Nb3FeCu in Fmmm, -2.25% biaxial strain in the (001) plane | PET-MAD-S 1.6 (machine-learned potential) | V/N 15.7 Å^3/atom